DFT results

- SrTa2O6 (P-31m, trigonal): r²SCAN theoretical density 6.98 g/cc, energy above the convex hull of competing phases 36 meV atom⁻¹, atomization energy per atom 7.12 eV/atom
- Y5Ru4Sn (P4/mmm): r²SCAN density of states at the Fermi level with spin-orbit coupling 0.47 per eV per atom
- 4H-SiC, complex of the N interstitial and antisite C on the Si sublattice: HSE (remark: C_Si–N_i(0) can rearrange into a lower defect; C_Si–N_i can rearrange into a lower defect; N_i can rearrange into a lower defect) complex binding energy (C_Si^{0} + N_i^{0} ⇌ (C_Si–N_i)^{0}, > 0 is attractive) 1.86 eV
- BaCaY2O8 (Cm, monoclinic): r²SCAN mean atomic volume 15 Å^3/atom
- MgPd4Ga2Al (R-3m, rhombohedral): r²SCAN unscreened plasma frequency 6.84 eV, √⟨v_F²⟩ 9.19 ×10⁵ m/s, λ × ρ0 10.3 ×10⁻¹⁶ Ω m², minimum plasma frequency 5.73 eV, maximum Drude plasma frequency 7.33 eV, product of bulk resistivity and mean free path (ρ0λ) along the optimal axis 9.14 ×10⁻¹⁶ Ω m²
- Ta2NiSi2 (C2/m, monoclinic): r²SCAN single-crystal elastic constant C11 372 GPa, single-crystal elastic constant C12 175 GPa, single-crystal elastic constant C13 136 GPa, single-crystal elastic constant C22 352 GPa, single-crystal elastic constant C23 168 GPa, single-crystal elastic constant C33 402 GPa
- NaAgSe (Pnma, orthorhombic): r²SCAN hull distance 0.0 meV atom⁻¹, atomization energy per atom 2.91 eV/atom, theoretical density 5.45 g/cc
- Hf2Mn (C2/m, monoclinic): r²SCAN product of resistivity and electron mean free path along the least favourable axis 82.7 ×10⁻¹⁶ Ω m²
- Sr2NF (R-3m): r²SCAN electron Fröhlich parameter αe 1.96, binding energy of the electron polaron 95 meV, electron polaron effective mass 0.55 m_0, average longitudinal optical (LO) phonon energy 47 meV
- Ba2SmNbO6 (Fm-3m): r²SCAN highest NQR transition frequency for O 0.319 MHz
- (001) CuAu4Be surface (P4/mmm, tetragonal): RPBE E_ads of COOH (RPBE) 0.32 eV, E_ads of HCOO (RPBE) 0.17 eV, ΔE_COOH* − ΔE_HCOO* calculated with RPBE 0.15 eV
- amorphous W64B36: r²SCAN (remark: a learned potential made the glass) mass per unit volume 16.0 g/cc
- Ir2S3 (Pbcn, orthorhombic), 600 K: r²SCAN upper cut-off frequency enclosing 50% of the integrated spectral thermal conductivity κ(ω) 82 cm⁻¹, upper cut-off frequency enclosing 90% of the integrated spectral thermal conductivity κ(ω) 131 cm⁻¹
- α-quartz SiO2 (P3221), vacancy of O next to a vacancy of O: r²SCAN (remark: v_O–v_O(+2) may not be converged) metastable (+2/+3) thermodynamic transition level above the valence band edge 0.46 eV, metastable (+1/+2) thermodynamic transition level above the valence band edge 2.64 eV
- Ba4NiTc2O12 (R-3m, rhombohedral): r²SCAN+U heat of formation -2.4 eV/atom
- SiTeS (P-1): HSE calculated Eg (direct) 2.77 eV, theoretical density 2.79 g/cc, energy above the convex hull of competing phases 22 meV atom⁻¹